Q: What does rev-vdW-DF2 give for YIn2N3 (Immm)?
A: The volume of the unit cell (12 atoms) is 163.4 Å³.

Task: estimate the LC-ωPBE result for BaSrSn (F-43m).
Answer: cell volume (Z = 4) 549.2 Å³

Task: estimate the r2SCAN+rVV10 result for Br2CSc2 (R-3m).
Answer: conventional cell volume (hexagonal axes) 298.1 Å³ and number of atoms in the cell 15

Task: estimate the HSE12s result for CsPRb2 (Fm-3m).
Answer: unit cell volume (16 atoms) 596.9 Å³ and volume per atom 37.31 Å³

Task: estimate the hybrid DFT (HSE06) result for B4HfNi4Zr (Cmmm).
Answer: volume of the conventional unit cell 202.9 Å³ and number of formula units Z 2

Q: What does SevenNet-l3i5 (machine-learned potential) give for ordered Zr0.5Ti0.5Ir2Cu (P4/mmm) (remark: doubtful: it relaxed to a cell whose proportions differ from the given one's by over 8%)?
A: The unit cell volume (16 atoms) is 238.7 Å³.

Q: What does DFT (PBEsol) give for VC (Cmcm)?
A: The unit cell volume is 65.44 Å³ and the number of atoms in the cell is 8.

Q: What does DFT-LDA give for CaO4Sr3 (Pm-3m)?
A: The unit cell volume is 124.9 Å³ and the number of formula units Z is 1.

Task: estimate the rigid-ion Morse (force field) result for GeMg2O4 (I-42d).
Answer: unit cell volume 345.9 Å³ and number of formula units Z 4

Task: estimate the DFT (r2SCAN) result for BaIrO6Os (Imma).
Answer: volume of the conventional unit cell (Z = 4) 499.0 Å³

Task: estimate the hybrid DFT (HSE06) result for NbC (Pm-3m).
Answer: cell volume V (Z = 3) 82.53 Å³

Task: estimate the hybrid DFT (HSE06) result for CoMnNi2 (R-3m).
Answer: unit cell volume (hexagonal axes) 148.4 Å³, number of atoms in the cell 12 and volume per atom 12.36 Å³

Q: What does PET-OMat-S (machine-learned potential) give for Sn2V5Zr (P-4m2)?
A: The volume of the unit cell (Z = 1) is 132.3 Å³.

Q: What does DFT (r2SCAN) give for AgPbY (P-62m)?
A: The unit cell volume is 221.4 Å³ and the number of atoms in the cell is 9.

Task: estimate the DFT (r2SCAN) result for OsIrSiP7 (P21).
Answer: unit cell volume 633.6 Å³, number of formula units Z 4 and volume per atom 15.84 Å³

Task: estimate the vdW-DF result for InScSe3 (R3m).
Answer: volume of the conventional unit cell (hexagonal axes) 438.6 Å³ and number of formula units Z 3

Q: What does rVV10 give for CuScBrI3 (P1)?
A: The unit-cell volume (6 atoms) is 216.1 Å³.

Task: estimate the DFT (PBE) result for InAlPAs (P3m1).
Answer: conventional cell volume 99.29 Å³ and number of formula units Z 1

Task: estimate the revPBE result for ordered Ti0.5Zr0.5C (P4/mmm).
Answer: conventional cell volume (4 atoms) 47.57 Å³

Task: estimate the PET-OMat-S (machine-learned potential) result for AgLaO2 (R-3m).
Answer: volume of the conventional unit cell (hexagonal axes, Z = 3) 236.3 Å³ and volume per atom 19.69 Å³

Task: estimate the DFT (r2SCAN) result for B3Mn8Si2 (Pmmn).
Answer: unit cell volume (26 atoms) 281.6 Å³ and volume per atom 10.83 Å³

Q: What does DFT (r2SCAN) give for InPt2SbTi2 (I-42d)?
A: The volume of the unit cell is 475.7 Å³, the number of formula units Z is 4 and the volume per atom is 19.82 Å³.

Task: estimate the CHGNet 0.3.0 (machine-learned potential) result for monoclinic ZrO2 (P21/c).
Answer: unit-cell volume 147.0 Å³, number of atoms in the cell 12 and volume per atom 12.25 Å³

Q: What does DFT (PBEsol) give for CdPb2SnTe4 (C2/m)?
A: The cell volume V is 498.7 Å³, the number of formula units Z is 2 and the volume per atom is 31.17 Å³.